Simulation summary

| compound | space group | system | theory | remark | result |
|---|---|---|---|---|---|
| ludlamite Fe₃(PO₄)₂·4H₂O | - | - | r2SCAN+U | - | minimum H–O interatomic distance 0.98 angstrom; minimum P–O interatomic distance 1.54 angstrom; minimum Fe–O interatomic distance 2.02 angstrom |
| BiIn2Se4 | P4/nnc | at 600 K | r2SCAN+rVV10 | - | wavenumber below which vibrational modes carry 50% of the heat current 23 1/cm; wavenumber below which vibrational modes carry 90% of the heat current 78 1/cm |
| LiBiO3 | Pccn | - | DFT (r2SCAN) | - | DOS effective mass md* of the conduction band 0.31 mₑ; effective density of states in the conduction band at 300 K 4.2e+18 cm^-3; splitting between the lowest and second-lowest conduction bands 1.29 eV; hole effective mass 2.8 mₑ; effective hole mass for density of states calculations 4.5 mₑ; effective valence band density of states (300 K) 2.4e+20 cm^-3 |
| amorphous Ge18Ga16Te66 | - | - | r2SCAN+rVV10 | a learned potential made the glass; its conductivities tend to be high | Cahill–Pohl κ_min at 300 K 0.26 W m⁻¹ K⁻¹; high-temperature minimum thermal conductivity (Cahill model) 0.27 W m⁻¹ K⁻¹; speed of sound (longitudinal) 2.36 km s⁻¹; vT 1.31 km s⁻¹ |
| BFe₂P | P2₁ | non-spin-polarized | DFT (r2SCAN) | - | calculated direct band gap 0.23 eV |
| BaF₆KTi | C2/c | - | r2SCAN+U | - | VB1–VB2 splitting in the spin channel of the VBM 0.00 eV |
| Fe5GeB2 | I4/mcm | - | hybrid DFT (HSE06) | - | calculated VBM–CBM gap 0.00 eV |
| Ag2HgSnSe4 | Pmn21 | Hg on Ag's site, in the growth that favours it most | r2SCAN+rVV10 with HSE06 band edges | - | charge-state +1 formation energy (EF at the VB maximum) -0.24 eV; charge-state 0 formation energy (EF at the VB maximum) 0.18 eV |
| Ca₈Pd₂Sn | C2/m | - | DFT (r2SCAN) | - | intensity reflection coefficient at 450 nm 45 %; intensity reflection coefficient at 550 nm 53 %; intensity reflection coefficient at 633 nm 59 %; intensity reflection coefficient at 650 nm 59 % |
| Cs3NaPb4 | Cmcm | - | DFT (r2SCAN) | - | C11 20.6 GPa; C12 6.3 GPa; C13 5.6 GPa; C22 20.2 GPa; C23 10.0 GPa; C33 19.5 GPa |
| Na4TeO5 | P-1 | - | DFT (r2SCAN) | - | G-modulus 45 GPa; tensile modulus 110 GPa |
| Sc3Rh5 | Cmmm | - | DFT (r2SCAN) | - | 400–700 nm absorption cross section per volume of a sphere in water in the small-particle limit 15 μm²/μm³; 700–1350 nm absorption cross section per volume of a sphere in water in the small-particle limit 5.1 μm²/μm³ |